compound  space group  system  functional  remark  binding energy Eb ((C_Si–Naᵢ)⁻² from C_Si⁰ + Naᵢ⁻¹ + e⁻, > 0 is attractive) [eV]
α-quartz silicon(IV) oxide  P3₂21, No. 154  interstitial Na paired with a C dopant on a Si site  HSE06  the host may rearrange around C_Si–Na_i(-2); some electrons of C_Si–Na_i(-2) may be the host's own; C_Si–Na_i can rearrange into a lower defect; the host may rearrange around Na_i(-1)  2.38